DFT results

With r²SCAN, we obtain for BaZnOSe in Cmcm, No. 63 a mean on-site interatomic force constant (IFC) for Ba of 76 N/m, a mean on-site interatomic force constant (IFC) for Zn of 138 N/m, a mean on-site interatomic force constant (IFC) for O of 116 N/m and a mean on-site interatomic force constant (IFC) for Se of 106 N/m.
Calculations on BaPbSi2O6 in Cmcm, No. 63 with r²SCAN yield a mean on-site interatomic force constant (IFC) for Ba of 86 N/m, a mean on-site interatomic force constant (IFC) for Pb of 152 N/m, a mean on-site interatomic force constant (IFC) for Si of 749 N/m and a mean on-site interatomic force constant (IFC) for O of 304 N/m.
Calculations on cubic perovskite CsCaF3 with r²SCAN yield a mean on-site interatomic force constant (IFC) for Cs of 40 N/m, a mean on-site interatomic force constant (IFC) for Ca of 162 N/m and a mean on-site interatomic force constant (IFC) for F of 66 N/m.
With r²SCAN, we obtain for K2O2 in Cmce, No. 64 a mean on-site interatomic force constant (IFC) for K of 54 N/m and a mean on-site interatomic force constant (IFC) for O of 153 N/m.
With r²SCAN, we obtain for YSc2N3 in Immm, No. 71 a mean on-site interatomic force constant (IFC) for Y of 265 N/m, a mean on-site interatomic force constant (IFC) for Sc of 199 N/m and a mean on-site interatomic force constant (IFC) for N of 172 N/m.
Calculations on Sr2Pd3O8 in C2/m, No. 12 with r²SCAN yield a mean on-site interatomic force constant (IFC) for Sr of 133 N/m, a mean on-site interatomic force constant (IFC) for Pd of 564 N/m and a mean on-site interatomic force constant (IFC) for O of 209 N/m.
Calculations on Ca4SiP4 in P4_2/nmc, No. 137 with r²SCAN yield a mean on-site interatomic force constant (IFC) for Ca of 76 N/m, a mean on-site interatomic force constant (IFC) for Si of 226 N/m and a mean on-site interatomic force constant (IFC) for P of 117 N/m.
Calculations on Rb3CrCl6 in R-3c with r2SCAN+U+rVV10 yield a mean on-site interatomic force constant (IFC) for Rb of 34 N/m, a mean on-site interatomic force constant (IFC) for Cr of 211 N/m and a mean on-site interatomic force constant (IFC) for Cl of 66 N/m.
With r²SCAN, we obtain for Sr2B2O5 in P21/c a mean on-site interatomic force constant (IFC) for Sr of 127 N/m, a mean on-site interatomic force constant (IFC) for B of 619 N/m and a mean on-site interatomic force constant (IFC) for O of 328 N/m.
With r2SCAN+rVV10, we obtain for ZnIn2Te2Se2 in C2, No. 5 a mean on-site interatomic force constant (IFC) for Zn of 84 N/m, a mean on-site interatomic force constant (IFC) for In of 128 N/m, a mean on-site interatomic force constant (IFC) for Te of 111 N/m and a mean on-site interatomic force constant (IFC) for Se of 108 N/m.
Calculations on La3CuSnSe7 in P6_3, No. 173 with r2SCAN+rVV10 yield a mean on-site interatomic force constant (IFC) for La of 101 N/m, a mean on-site interatomic force constant (IFC) for Cu of 85 N/m, a mean on-site interatomic force constant (IFC) for Sn of 206 N/m and a mean on-site interatomic force constant (IFC) for Se of 104 N/m.
With r²SCAN, we obtain for WO3 in P2_1/c, No. 14 a mean on-site interatomic force constant (IFC) for W of 741 N/m and a mean on-site interatomic force constant (IFC) for O of 281 N/m.